Task: estimate the r²SCAN result for trigonal Gd$_{2}$O$_{2}$Se [P$\bar{3}$m1, #164].
Answer: 1D u$_{rms}$(Gd) at 0 K 0.030 angstrom, 1D u$_{rms}$(O) at 0 K 0.055 angstrom and 1D u$_{rms}$(Se) at 0 K 0.039 angstrom

Q: What does r²SCAN give for SmAlO$_{3}$ perovskite?
A: The 1D u$_{rms}$(Sm) at 0 K is 0.031 angstrom, the 1D u$_{rms}$(Al) at 0 K is 0.041 angstrom and the 1D u$_{rms}$(O) at 0 K is 0.052 angstrom.

Task: estimate the r²SCAN result for Ca2(C2O4)Cl2·2H2O [C2/m].
Answer: 1D u$_{rms}$(Ca) at 0 K 0.050 angstrom, 1D u$_{rms}$(H) at 0 K 0.143 angstrom, 1D u$_{rms}$(C) at 0 K 0.054 angstrom, 1D u$_{rms}$(O) at 0 K 0.064 angstrom and 1D u$_{rms}$(Cl) at 0 K 0.059 angstrom

Q: What does r²SCAN give for orthorhombic LaAgO$_{3}$ [Pbcm, #57]?
A: The 1D u$_{rms}$(Ag) at 0 K is 0.034 angstrom, the 1D u$_{rms}$(La) at 0 K is 0.033 angstrom and the 1D u$_{rms}$(O) at 0 K is 0.058 angstrom.